Task: estimate the DFT (r2SCAN) result for tetragonal Nb3Ge2 (P4/mbm).
Answer: average Bader charge of Nb 0.77 e and average Bader charge of Ge -1.15 e

Task: estimate the DFT (r2SCAN) result for monoclinic Au6Zn5Sn (P2/m).
Answer: number of 5d electrons per gold atom in filled states 9.8, occupied Au 5d band centre relative to E_F -5.16 eV, number of 3d electrons per zinc atom in filled states 10, occupied Zn 3d band centre relative to E_F -7.98 eV, number of 5s electrons per tin atom in filled states 1.7 and occupied Sn 5s band centre relative to E_F -7.69 eV

Task: estimate the DFT (r2SCAN) result for a defect pair of a hydrogen interstitial defect and the oxygen self-interstitial in alpha-Al2O3 (R-3c) (remark: the host may rearrange around H_i–O_i(-3)).
Answer: transition level (-/3-) above E_v 5.69 eV

Q: What does Stillinger-Weber (force field) give for orthorhombic CdHg3STe3 (Amm2) (-1% equibiaxial strain in (001))?
A: The V/N is 31 A^3/atom.

Task: estimate the hybrid DFT (HSE06) result for the (311) surface of cubic Ni4TiGeO8 (F-43m) (terminated by a half layer of Ni over 4 O and Ge, from the bulk band edges).
Answer: surface electron affinity (EA) 3.1 eV

Q: What does r2SCAN shifted to the HSE06 gap give for monoclinic LaBS3O12 (C2/c)?
A: The refractive index at 589 nm for light polarized along b is 1.57, the n (λ = 589 nm, E at 6° to a) is 1.58 and the principal refractive index at 589 nm (axis nearly normal to the ab plane) is 1.59.

Task: estimate the r2SCAN+rVV10 result for a neutral O interstitial in Zn2CrAl3O8 (R-3m) (28-atom cell).
Answer: net spin magnetisation per cell 6 μB and maximum local spin moment 2.517 μB

Task: estimate the DFT (r2SCAN) result for monoclinic Y6C2Se2S (C2/m).
Answer: mean imaginary dielectric constant ε₂ due to interband transitions at wavelengths of 800 to 2500 nm 12

Q: What does r2SCAN+U give for trigonal TlFeMo2O8 (P-3)?
A: The bulk modulus is 16 GPa.

Q: What does r2SCAN+rVV10 give for the (100) surface of inverse perovskite Ba3GeO (Pnma) (terminated by 2 Ba over Ge)?
A: The energy of the lowest unoccupied surface state below the CBM is 0.26 eV and the mean in-plane tensile surface stress is 0.7 N/m.

Q: What does r2SCAN+rVV10 give for rhombohedral SrCaAg2Cl6 (R3)?
A: The effective mass of electrons in the (001) plane is 0.44 mₑ and the c-axis electron effective mass is 0.42 mₑ.

Task: estimate the DFT (r2SCAN) result for Zr2Pd on InP(001).
Answer: specific interface energy γ_i -0.93 J/m2

Task: estimate the DFT (PBEsol) result for orthorhombic TiNb (Pmmn).
Answer: formation energy from the elements 0.0 eV per atom

Task: estimate the hybrid DFT (HSE06) result for rhombohedral Fe3ScO6 (R32).
Answer: calculated lowest direct bandgap 3.56 eV, volumetric mass density 4.90 g/cm^3 and decomposition energy (negative if stable) 32 meV atom⁻¹

Task: estimate the PBEsol+DMFT result for rhombohedral MgYCoCu3 (R3m).
Answer: largest screened d-shell local moment in the paramagnetic phase 0.272 μB, maximum equal-time d-shell moment 1.424 μB and ratio of the quasiparticle effective mass to the band mass 1.210

Task: estimate the r2SCAN+U result for hexagonal Sr5V3O13 (P63/m).
Answer: elastic shear modulus 32 GPa and Young's modulus E 84 GPa

Task: estimate the r2SCAN+rVV10 result for monoclinic SbP (C2/m).
Answer: N(E_F) with SOC 0.23 per eV per atom

Task: estimate the DFT (r2SCAN) result for Ni5AuSn6 (R-3) (at 8 GPa).
Answer: lowest zone-centre optic mode frequency (negative when imaginary) 72.11 cm-1

Task: estimate the DFT (r2SCAN) result for CaPd2Ge2 (P4/nmm).
Answer: density of states at the Fermi level 0.45 per eV per atom

Task: estimate the DFT (r2SCAN) result for CdGaSbS (Pmn21).
Answer: net magnetization 0.0 μB per atom

Q: What does DFT (LDA) give for monoclinic PbSnSSe (P2/m)?
A: The lowest zone-centre optic mode frequency (negative when imaginary) is -51.78 cm-1.

Q: What does r2SCAN with spin–orbit coupling give for hole transport in monoclinic CsV3O8 (P21/m) (remark: The holes are so heavy that they may hop rather than move in bands, which the calculation assumes)?
A: The maximum power factor divided by relaxation time at 300 K is 9.4 ×10¹⁰ W/(m K² s), the maximum power factor divided by relaxation time at 600 K is 12 ×10¹⁰ W/(m K² s) and the maximum power factor divided by relaxation time at 900 K is 13 ×10¹⁰ W/(m K² s).

Task: estimate the DFT (r2SCAN) result for trigonal La2ON (P-3m1).
Answer: density of states at the Fermi level 0.44 per eV per atom

Task: estimate the DFT (r2SCAN) result for TaAg (Pm-3m).
Answer: mixing enthalpy (reference states: Ta and Ag, both in space group Im-3m) 637.3 meV atom⁻¹

Q: What does HSE06 with spin–orbit coupling give for n-type conduction in tetragonal La3MoN5 (I4/mcm)?
A: The absolute Seebeck coefficient S(T = 900 K) at doping level N = 1e+18 cm⁻³ is -736 μV K⁻¹, the absolute Seebeck coefficient S(T = 900 K) at doping level N = 1e+19 cm⁻³ is -542 μV K⁻¹, the absolute Seebeck coefficient S(T = 900 K) at doping level N = 1e+20 cm⁻³ is -345 μV K⁻¹ and the absolute Seebeck coefficient S(T = 900 K) at doping level N = 1e+21 cm⁻³ is -157 μV K⁻¹.

Task: estimate the DFT (r2SCAN) result for tetragonal SrAu4Ga8Si (P4mm).
Answer: lightness in the CIE L*a*b* color space 82, color coordinate a* 0.00, yellowness (b*) -4 and metric chroma C*_ab 4

Task: estimate the DFT (r2SCAN) result for tetragonal Y2ZrInO (P4/mmm) (remark: metallic, and in good metals electrons carry most of the heat).
Answer: electronic thermal conductivity at 300 K from the Wiedemann–Franz law (PBEsol) 15 W/(m K), bulk-to-shear modulus ratio 1.96, longitudinal sound velocity v_L 4.98 km/s, sound velocity v_T (shear mode) 2.74 km/s, average elastic wave velocity v_m 3.06 km/s, Debye temperature (Θ_D) 332 K and κ_L,min 0.77 W/(m K)

Q: What does r2SCAN+U give for orthorhombic LaMo2F11 (Ibam)?
A: The hole effective mass along the b axis is 4.7 mₑ.

Q: What does rev-vdW-DF2 give for cubic Y2AuZn (Fm-3m)?
A: The average DOS within approximately ±0.2 eV of the Fermi level is 0.734 states/eV per atom and the Fermi velocity averaged over the Fermi surface is 4.083 10⁵ m/s.

Task: estimate the r2SCAN+rVV10 result for tetragonal Eu3Bi2S4F4 (I4/mmm).
Answer: volumetric mass density 6.83 g/cm^3

Task: estimate the r2SCAN+rVV10 result for GdZnInTe3 (Cmcm).
Answer: calculated bandgap energy 1.2 eV

Q: What does DFT (r2SCAN) give for tetragonal V7Ni (I4/mmm)?
A: The maximum local spin magnetic moment μ_spin within a sphere is 0.19 μB.